Computed values

orthorhombic Ta2O5 (Cmcm) was studied in DFT-r2SCAN, where its phonon entropy at 50 K equals 11.9 J/(mol K), its phonon entropy at 100 K equals 38.5 J/(mol K), its phonon entropy at 200 K equals 92.4 J/(mol K), its phonon entropy at 298 K equals 138.6 J/(mol K), its phonon entropy at 600 K equals 240.1 J/(mol K) and its phonon entropy at 1000 K equals 324.1 J/(mol K). In experiments on Ta2O5 (phase not stated), the standard entropy is 34.2 cal/(mol K) (298 K).
hexagonal Sc6Sn2Sb (P-62m) was studied in DFT-r2SCAN, where its E_hull equals 58 meV/atom, its cohesion energy equals 4.38 eV per atom, its D(EF) equals 0.78 per eV per atom, its unrenormalized Sommerfeld coefficient γ0 equals 16.65 mJ/(mol K²), its volumetric mass density equals 4.86 g cm⁻³ and its ΔHf (incl. SOC) equals -0.690 eV per atom.
Ba2AgAs (R-3m) was studied in DFT-r2SCAN, where its frequency of the lowest Γ-point optical mode (negative values denote imaginary frequencies) equals 54.75 cm^-1, its mean linear thermal expansivity at 300 K equals 15.54 ppm/°C, its Grüneisen parameter at 300 K equals 0.988, its Cp(300 K) equals 99.72 J/(mol K) and its entropy at 298.15 K equals 207.88 J/(mol K).
tetragonal La2Ni4CuGe3 (P-4m2) was studied in DFT-r2SCAN, where its E_hull equals 3 meV/atom, its cohesion energy equals 4.79 eV per atom, its D(EF) equals 0.67 per eV per atom, its unrenormalized Sommerfeld coefficient γ0 equals 15.7 mJ/(mol K²) and its volumetric mass density equals 7.84 g cm⁻³.
triclinic V2Ga3 (P-1) was studied in PBEsol+DMFT, where its Sommerfeld parameter γ equals 6.080 mJ/(mol K²).
tetragonal Ba2Ag6As5 (I4/mmm) was studied in DFT-r2SCAN, where its E_hull equals 36 meV/atom, its cohesion energy equals 3.18 eV per atom, its D(EF) equals 0.21 per eV per atom, its unrenormalized Sommerfeld coefficient γ0 equals 6.4 mJ/(mol K²) and its volumetric mass density equals 7.28 g cm⁻³.
Within r2SCAN+rVV10, cubic YPo (Fm-3m) is found to have a cohesion energy of 4.53 eV per atom, a D(EF) of 0.67 per eV per atom, an unrenormalized Sommerfeld coefficient γ0 of 3.16 mJ/(mol K²), a volumetric mass density of 7.90 g cm⁻³ and a ΔHf (incl. SOC) of -1.020 eV per atom.
tetragonal LaPd4S2 (P4_2/mnm) was studied in DFT-r2SCAN, where its E_hull equals 130 meV/atom, its cohesion energy equals 4.60 eV per atom, its D(EF) equals 0.46 per eV per atom, its unrenormalized Sommerfeld coefficient γ0 equals 7.49 mJ/(mol K²) and its volumetric mass density equals 8.73 g cm⁻³.
monoclinic PdGa2Sn (P2_1/m) was studied in DFT-r2SCAN, where its E_hull equals 143 meV/atom, its cohesion energy equals 3.46 eV per atom, its D(EF) equals 0.35 per eV per atom, its unrenormalized Sommerfeld coefficient γ0 equals 3.32 mJ/(mol K²), its volumetric mass density equals 8.12 g cm⁻³ and its ΔHf (incl. SOC) equals -0.197 eV per atom.
tetragonal TiZnGa2 (P4/mmm) was studied in PBEsol+DMFT, where its Sommerfeld parameter γ equals 2.952 mJ/(mol K²).
Within PET-OMAD-S (machine-learned potential), hexagonal MgS (P6_3mc) (initial symmetry P63mc) is found to have a frequency of the lowest Γ-point optical mode (negative values denote imaginary frequencies) of 42.06 cm^-1, a mean linear thermal expansivity at 300 K of 4.341 ppm/°C, a linear thermal expansion coefficient perpendicular to the c axis at 300 K of 6.375 ppm/°C, a CTE ∥ c at 300 K of 0.272 ppm/°C, a Grüneisen parameter at 300 K of 0.446 and a Cp(300 K) of 44.12 J/(mol K). Measurements on MgS (Fm-3m) find a heat capacity of 45.6 J/(mol K) (298 K). Measurements on MgS (cubic, Fm-3m) find a linear thermal expansion coefficient of 14.6 10⁻⁶/K.
Within r2SCAN, harmonic, monoclinic Sc6O5 (C2/m) is found to have a first phonon band gap edge ratio from r2SCAN (upper/lower, 1 when there is no gap) of 1.24, a zero-point energy (ZPE) calculated with r2SCAN of 56.4 meV/atom and a harmonic vibrational entropy at 298 K from r2SCAN of 217 J/(mol K).
Within DFT-r2SCAN, blue gold (AuIn2) is found to have a mean linear thermal expansivity at 300 K of 19.48 ppm/°C, a Grüneisen parameter at 300 K of 2.254, a Cp(300 K) of 77.07 J/(mol K) and an entropy at 298.15 K of 140.76 J/(mol K).
Within DFT-r2SCAN, monoclinic BiTeO4 (C2) is found to have a molar heat capacity at constant volume at 50 K of 26.4 J/(mol K), a molar heat capacity at constant volume at 100 K of 55.8 J/(mol K), a molar heat capacity at constant volume at 200 K of 96.6 J/(mol K), a molar heat capacity at constant volume at 298 K of 118.2 J/(mol K), a molar heat capacity at constant volume at 600 K of 139.8 J/(mol K) and a molar heat capacity at constant volume at 1000 K of 145.8 J/(mol K).
Within r2SCAN+rVV10, BaO (P63/mmc) is found to have a molar heat capacity at constant volume at 50 K of 16.0 J/(mol K), a molar heat capacity at constant volume at 100 K of 30.6 J/(mol K), a molar heat capacity at constant volume at 200 K of 42.4 J/(mol K), a molar heat capacity at constant volume at 298 K of 46.2 J/(mol K), a molar heat capacity at constant volume at 600 K of 48.8 J/(mol K) and a molar heat capacity at constant volume at 1000 K of 49.6 J/(mol K). Experimentally, BaO (Fm-3m) has a heat capacity of 45.31 J/(mol K) (298 K).
trigonal CaLa2Te3 (P-3m1) was studied in r2SCAN+rVV10, where its E_hull equals 16 meV/atom, its cohesion energy equals 4.89 eV per atom, its D(EF) equals 0.47 per eV per atom, its unrenormalized Sommerfeld coefficient γ0 equals 6.60 mJ/(mol K²), its volumetric mass density equals 5.85 g cm⁻³ and its ΔHf (incl. SOC) equals -1.848 eV per atom.
Within DFT-r2SCAN, cubic V2CrFe (Fm-3m) is found to have an E_hull of 8 meV/atom, a cohesion energy of 4.44 eV per atom, a D(EF) of 0.51 per eV per atom, an unrenormalized Sommerfeld coefficient γ0 of 4.80 mJ/(mol K²) and a volumetric mass density of 6.85 g cm⁻³.
ZrPdAl (Cmcm) was studied in DFT-r2SCAN, where its E_hull equals 51 meV/atom, its cohesion energy equals 5.21 eV per atom, its D(EF) equals 0.69 per eV per atom, its unrenormalized Sommerfeld coefficient γ0 equals 4.89 mJ/(mol K²) and its volumetric mass density equals 7.03 g cm⁻³.
MgSeO3·2H2O (P21/c) was studied in DFT-r2SCAN, where its phonon entropy at 50 K equals 9 J/(mol K), its phonon entropy at 100 K equals 37 J/(mol K), its phonon entropy at 200 K equals 101 J/(mol K), its phonon entropy at 298 K equals 156 J/(mol K), its phonon entropy at 600 K equals 285 J/(mol K) and its phonon entropy at 1000 K equals 397 J/(mol K).
tetragonal In2WO6 (P4_2/mnm) was studied in DFT-r2SCAN, where its phonon entropy at 50 K equals 12.6 J/(mol K), its phonon entropy at 100 K equals 45.9 J/(mol K), its phonon entropy at 200 K equals 118.8 J/(mol K), its phonon entropy at 298 K equals 181.8 J/(mol K), its phonon entropy at 600 K equals 315.9 J/(mol K) and its phonon entropy at 1000 K equals 425.7 J/(mol K).
hexagonal Y3NiAl5 (P-62m) was studied in DFT-r2SCAN, where its E_hull equals 4 meV/atom, its cohesion energy equals 4.49 eV per atom, its D(EF) equals 0.28 per eV per atom, its unrenormalized Sommerfeld coefficient γ0 equals 6.03 mJ/(mol K²) and its volumetric mass density equals 4.24 g cm⁻³.
monoclinic Ti3B2O (C2/c) was studied in PBEsol+DMFT, where its Sommerfeld parameter γ equals 3.348 mJ/(mol K²).
Within PBEsol+DMFT, tetragonal Sc2HfNbGe2 (P-4m2) is found to have a Sommerfeld parameter γ of 12.054 mJ/(mol K²).
monoclinic Hg3Tl6Se2S (C2/m) was studied in r2SCAN+rVV10, where its E_hull equals 48 meV/atom, its cohesion energy equals 2.34 eV per atom, its D(EF) equals 0.04 per eV per atom, its unrenormalized Sommerfeld coefficient γ0 equals 1.2 mJ/(mol K²), its volumetric mass density equals 9.38 g cm⁻³ and its ΔHf (incl. SOC) equals -0.212 eV per atom.